Simulation summary

According to r2SCAN, Ba2Ga3Si2 [C2/m, #12] has a plasma energy ħω_p of 3.25 eV, a Fermi-surface rms average of v_F of 4.89 ×10⁵ m/s, a ρλ of 24.0 ×10⁻¹⁶ Ω m², a lowest Drude plasma frequency of 2.03 eV, a highest plasma frequency ω_p in any direction of 3.77 eV and a resistivity scaling figure of merit ρλ for the best axis of 18.0 ×10⁻¹⁶ Ω m².
At the r2SCAN+rVV10 level, La4SiSbS2 [P2/m, #10] shows an interband ε_2 at 3 eV of 7.7 and an interband ε_2 at 5 eV of 6.8.
According to r2SCAN+rVV10 with HSE06 band edges, a vacant aluminum site (Va_Al) in AgCd2AlTe4 [I-42m, #121] has a ZPL position for electron capture by a center of charge 0 of 1.14 eV, a lattice reorganization energy λ (e⁻ capture, initial q = 0) of 1.10 eV, a mean phonon energy E_ph for capture of an electron by the 0 charge state of 12 meV, a Huang–Rhys factor (lower bound) for electron capture in the 0 charge state of 91.7 and a classical NMP barrier (e⁻ capture, initial charge state 0) of 0.00 eV.
At the r2SCAN level, Y3PdCu2 [P4/mmm] shows an elastic stiffness C11 of 131 GPa, an elastic stiffness C12 of 57.4 GPa, an elastic stiffness C13 of 56.9 GPa, an elastic stiffness C33 of 127 GPa, an elastic stiffness C44 of 34.4 GPa and an elastic stiffness C66 of 37.0 GPa.
At the r2SCAN+rVV10 with HSE06 band edges level, selenium on the tin site (Se_Sn) in α-tin monoselenide [Pnma, #62] (under the most favorable growth conditions for the defect) (remark: further charges may be stable) shows a formation energy with the Fermi level at midgap of 1.74 eV.
At the r2SCAN level, a random alloy of MnCo0.25Ni0.75Si [Pnma] shows a volume of 11.9 Å³/atom.
According to r2SCAN+rVV10, Ca3S2Cl2 [C2/m, #12] has a distance to the convex hull of 64 meV per atom, an atomization energy per atom of 4.76 eV per atom and a crystal density of 2.31 g/cc.
According to SevenNet-0 (machine-learned potential), B19 MoRh [Pmma, #51] (-1% (100) biaxial strain) has an E_strain of 3.633 meV per atom and a mean biaxial stress (tension positive) of -3.983 GPa.
According to r2SCAN, Ba3ScN3 [Pnma] has a total magnetic moment per atom of 0.00 μ_B/atom.
According to r2SCAN+SOC, Zn2SnSiAs4 [I-42m, #121] (remark: doubtful) has an electron effective mass m* of 0.15 m_0.
According to r2SCAN+rVV10, Ag2Mg7SnTe10 [P2, #3] has an enthalpy of formation of -0.71 eV per atom.
At the PBEsol level, CdSnAsSb [R3m, #160] (remark: metallic, and in good metals electrons carry most of the heat; the lattice part leaves out scattering by electrons, so may be too high) shows a lowest optical-branch frequency at the BZ center (negative for an imaginary mode) of 35.17 cm⁻¹, an average lattice thermal conductivity at room temperature of 5.682 W/(m K), an in-plane (⊥ c) lattice thermal conductivity at room temperature of 6.808 W/(m K), a lattice thermal conductivity parallel to c (300 K) of 3.430 W/(m K) and an average lattice thermal conductivity of the isotopically pure crystal at room temperature of 5.763 W/(m K).
According to HSE06, ZnGaON [Pmc21, #26] has an ion-clamped dielectric constant of 4.49, a refractive index of 2.12, a birefringence of 0.024, an electronic zero-frequency reflectivity R(0) of 0.129 and an electronic contribution to the polarizability of 5.98 Å³ per formula unit.
According to r2SCAN+rVV10, Sc2RuGeSi [C2/m, #12] has a total magnetic moment per atom of 0.00 μ_B/atom.
According to HSE06@PBE, a two-dimensional crystal of BiSbTe3 [P21/m, #11] (2 ML) has a surface electron affinity of 4.20 eV.
At the r2SCAN level, YScIrO6 [P-31c, #163] shows a ΔE to next VB (same spin) of 0.00 eV.
According to r2SCAN, the (110) surface of Ba3Ti2O7 [Fmm2] (ending in half a plane of O over BaO, half a plane of O and Ti) has an isotropic surface stress f (tensile positive) of -0.5 N/m.
At the r2SCAN+rVV10 shifted to the HSE06 gap level, Rb2UOS3 [Immm, #71] shows a calculated energy difference ΔE (absorption onset minus band gap) of 0.02 eV, a photon energy hν at the 10 per micron onset of direct absorption of 2.04 eV and a theoretical maximum power conversion efficiency of a 0.5 μm thick solar cell from direct absorption of 28.6 %.
At the r2SCAN+rVV10 level, demicheleite-(Cl) (bismuth sulfide chloride) [Pnma, #62] (at a temperature of 300 K) shows a median heat-carrier MFP of 14 nm, a median speed of heat-carrying phonons of 1.5 km/s and a median lifetime of heat-carrying phonons of 10 ps.
According to r2SCAN, ZrTaW4 [F-43m, #216] (remark: metallic, and in good metals electrons carry most of the heat) has a Pugh's ratio B/G of 2.42, a longitudinal sound velocity v_L of 4.96 km/s, a v_t of 2.56 km/s, a mean sound velocity v_m of 2.87 km/s, a characteristic Debye temperature Θ of 327 K and a minimum phonon thermal conductivity of 0.82 W/(m K).
According to r2SCAN, at 300 K with vibrations, ZrTaC2 [R-3m, #166] has an equilibrium volume at room temperature (r2SCAN + phonons) of 12.09 Å³/atom.
According to r2SCAN, Sr2NiSi [R3m] has a volume of 30.5 Å³/atom.
According to r2SCAN, La2SiO5 (lanthanum oxyorthosilicate) [C2/c, #15] (at a temperature of 300 K) has a 3rd-order/2nd-order force ratio in percent for thermal displacements with classical statistics of 14, a percentage of the inverse lifetime of heat-carrying phonons due to four-phonon collisions of 19 and a percent of lattice heat conduction due to interband phonon tunneling of 32.
According to r2SCAN, the (001) surface plane of ordered MnGa0.25Al0.75 [Pmmm, #47] (outermost layer MnAl, subsurface MnAl and MnAl and, on the other side, outermost layer MnGa, subsurface MnAl) has a mean surface excess energy per unit area of 1.57 J/m² and a mean tensile surface stress averaged over in-plane directions of 1.3 N/m.